r2SCAN+rVV10 run on Ag2CdSiTe3Se [Cm] finished: energy spacing of the two uppermost valence bands = 0.03 eV
DFT (PBEsol) run on NbMo [Pm-3m] finished: bulk modulus B = 233 GPa
r2SCAN+U run on Rb3Sr2UO6 [C2/m] finished: root-mean-square displacement of uranium atoms along a at 298 K = 0.063 Å, rms vibrational amplitude of U in the b direction at 298 K = 0.063 Å, r.m.s. amplitude of thermal vibration of U along the c-axis at T = 298 K = 0.074 Å, root-mean-square displacement of oxygen atoms along a at 298 K = 0.091 Å, rms vibrational amplitude of O in the b direction at 298 K = 0.092 Å, r.m.s. amplitude of thermal vibration of O along the c-axis at T = 298 K = 0.096 Å
vdW-DF3-opt2 run on CsCl-type TmZn finished: heat of formation = -0.38 eV/atom
r2SCAN+U+rVV10 run on GdCrI6 [C2] finished: E above hull = 30 meV atom⁻¹, density ρ = 5.17 g cm⁻³, energy of formation including the spin-orbit interaction = -1.035 eV/atom
r2SCAN-L run on TiNbCAs [P-6m2] finished: calculated energy band gap = 0.00 eV
r2SCAN with HSE06 band edges run on CuNbS3 [Pnma], Cu vacancy (remark: further charges may be stable) finished: charge-state transition level (+1/-1) referenced to the VBM = 0.09 eV, charge-state transition level (+1/-1) under the CBM = 0.92 eV
r2SCAN with HSE06 band edges run on ZnBe2S3 [Fdd2], S antisite on the Zn site (S(Zn)) finished: ZPL for capture of a valence-band hole (initial charge state -1) = 2.32 eV, lattice reorganization energy λ (h⁺ capture, initial q = -1) = 1.23 eV, mean phonon energy ħω for hole capture at q = -1 = 24 meV, Huang–Rhys factor (lower bound) for hole capture in the -1 charge state = 50.3, classical barrier ΔEb for non-radiative hole capture in the -1 charge state = 0.24 eV, peak emission energy Eem for hole capture at charge -1 (if radiative) = 1.09 eV
r2SCAN+U run on SrMn3(P2O7)2 [P21/c] finished: P–O nearest-neighbor distance = 1.51 Å, Mn–O nearest-neighbor distance = 2.14 Å, Sr–O nearest-neighbor distance = 2.57 Å
r2SCAN+rVV10 run on IrIn6Sb2 [P-62m] finished: average Bader volume of Ir = 24.3 Å^3, average Bader volume of In = 22.2 Å^3, average Bader volume of Sb = 31.2 Å^3
r2SCAN meta-GGA run on K2MgPt2O6 [C2/m] finished: elastic constant C44 = 31.7 GPa, elastic constant C55 = 30.2 GPa, elastic constant C66 = 73.6 GPa, elastic constant C15 = -12.4 GPa, elastic constant C25 = 15.7 GPa, elastic constant C35 = 1.5 GPa
HSE06 hybrid DFT run on LaSb5O12 [R-3m], F on O's site, site 18h at 0.12 0.88 0.13 finished: charge-state transition level (+1/-1) referenced to the VBM = 3.63 eV, charge-state transition level (+1/-1) under the CBM = 1.07 eV
r2SCAN+rVV10 run on RbAg2PSe3S [Cm] finished: electron density-of-states effective mass = 0.20 m0, effective density of states for electrons at T = 300 K = 2.3e+18 per cm³, energy separation to the next conduction band = 1.95 eV, mh = 0.53 m0, density-of-states mass md* for holes = 0.52 m0, hole effective density of states (Nv) at 300 K = 9.3e+18 per cm³
r2SCAN meta-GGA run on Na3FeSe3 [P21/c] finished: elastic constant C44 = 12.9 GPa, elastic constant C55 = 14.1 GPa, elastic constant C66 = 8.7 GPa, elastic constant C15 = -0.2 GPa, elastic constant C25 = -4.1 GPa, elastic constant C35 = -1.7 GPa
DFT (PBEsol) run on Pb2BiNbO6 [C2/m] finished: hole conductivity effective mass (directional harmonic mean) = 0.485 m0, G_VRH = 33.22 GPa, polycrystalline Young's modulus (Hill) = 91.48 GPa, Voigt-Reuss-Hill Poisson ratio ν_VRH = 0.377, speed of sound (longitudinal, polycrystalline) = 4.298 km/s
DFT (PBEsol) run on InAlSe2 [Cc] (remark: doubtful: it relaxed to a cell whose proportions differ from the given one's by over 8%) finished: volume per atom = 25.8 Å³ per atom
r2SCAN+U shifted to the HSE06 gap run on Rb3CeBr6 [P21/c] finished: photon energy at which the direct absorption coefficient reaches 1 μm⁻¹ = 6.31 eV, calculated absorption edge offset above Eg = 1.46 eV, photon energy at which the direct absorption coefficient reaches 10 μm⁻¹ = 7.25 eV, coefficient of direct absorption for 589 nm light = 0.00 per μm, limiting efficiency of a 0.5-micrometre-thick solar cell based on the direct absorption spectrum = 0.0 %
SevenNet-0 (machine-learned potential) run on HfCrRuAl [F-43m] finished: heat of formation = -0.50 eV/atom
r2SCAN+rVV10 run on Ra7BaPd2Te2 [P-3m1] finished: density ρ = 5.76 g cm⁻³, energy above the convex hull of competing phases = 61 meV atom⁻¹, cohesive energy per atom = 3.13 eV/atom, N(EF) = 0.48 per eV per atom
r2SCAN with HSE06 band edges run on double perovskite Ba2InNbO6, Ti-on-Nb substitution (Ti(Nb)) (remark: further charges may be stable) finished: luminescence band width at 300 K for capture of an electron by the defect with charge 0 = 0.59 eV
r2SCAN+rVV10 run on Cs3Na2CuAs2 [P63/mmc] finished: calculated minimum direct band gap = 0.66 eV
r2SCAN+rVV10 run on C6H6CuIN2O [P21/c] finished: m*h,b = 0.45 m0, effective mass of holes in the c direction = 14 m0
r2SCAN+rVV10 run on Ag6SnTe4 [Fmm2] finished: rigidity modulus = 13.0 GPa, modulus of elasticity in tension = 36.1 GPa, Poisson's coefficient ν = 0.38, density ρ = 7.69 g cm⁻³, bulk modulus (K) = 50.6 GPa, A^U = 0.22
r2SCAN with HSE06 band edges run on Bi2SiO5 [Cmc21], Bi vacancy (remark: further charges may be stable) finished: number of unpaired electrons (q = +3) = 0.00, number of unpaired electrons (q = +2) = 1, number of unpaired electrons (q = +1) = 2, number of unpaired electrons (q = -3) = 0.00